Computed values

Sc8Se3S4 (C2/m) / DFT (r2SCAN) / volume: 19.7 Å³/atom
monoclinic CuScAs2O7 (No. 5), p-type transport / HSE06 + spin-orbit coupling / Seebeck coefficient at 300 K (doping 1e+18 per cm³): 749 μV/K / Seebeck coefficient at 300 K (doping 1e+19 per cm³): 551 μV/K / Seebeck coefficient at 300 K (doping 1e+20 per cm³): 353 μV/K / Seebeck coefficient at 300 K (doping 1e+21 per cm³): 158 μV/K
tetragonal CoIr3 intermetallic (No. 123) / DFT (r2SCAN) / elastic constant (C11): 631 GPa / elastic constant (C12): 124 GPa / elastic constant (C13): 230 GPa / elastic constant (C33): 458 GPa / elastic constant (C44): 238 GPa / elastic constant (C66): 159 GPa
Ba3SrI8 (I4/mmm) / r2SCAN+rVV10 / energy of formation: -2.02 eV/atom
tetragonal calcium platinum nitride CaPtN (No. 131) / DFT (PBEsol) / lowest optical phonon at the zone centre (negative if imaginary): 63.03 cm⁻¹ / resistivity from phonons at 300 K (in the basal plane): 3.541 μΩ cm / resistivity from phonons at 300 K (along c): 128.6 μΩ cm / electron-phonon coupling constant λ: 0.127 / electrons' mean free path at 300 K: 27.66 nm
monoclinic Ba7Pt5 intermetallic (No. 12) / DFT (r2SCAN) / states at the Fermi level per eV per atom of its element (Ba 5d): 0.53 / states at the Fermi level per eV per atom of its element (Pt 5d): 0.057
orthorhombic scandium selenide Sc3Se4 (No. 65) / DFT (r2SCAN) / resistivity at 300 K (a): 29 μΩ cm / resistivity at 300 K (b): 27 μΩ cm / resistivity at 300 K (c): 28 μΩ cm
Ag3As11 (Cm) / r2SCAN+rVV10 / volume: 24.4 Å³/atom
triclinic Ag2Te2Se3 (No. 2) / r2SCAN+rVV10 / unscreened plasma energy of free electrons: 3.34 eV / least unscreened plasma energy over polarisations: 1.69 eV / lowest plasmon: 15.81 eV / plasmonic quality −ε1/ε2 at 633 nm: 0.34 / sunlight absorbed by an opaque piece: 46 %
NaMgH3 (Pnma), neutral Mg vacancy, Mg-rich / DFT (r2SCAN) / defect formation energy: 2.84 eV
orthorhombic lanthanum bismuth telluride La3BiTe2 (No. 65) / r2SCAN+rVV10 / resistivity times mean free path along worst axis: 25.1 ×10⁻¹⁶ Ω m²
Ta4ZrRh (P4/mmm) / PET-OMat-S (machine-learned potential) / elastic constant C11: 187.4 GPa / elastic constant C12: 197.7 GPa / elastic constant C13: 134.2 GPa / elastic constant C33: 200.3 GPa / elastic constant C44: 60.34 GPa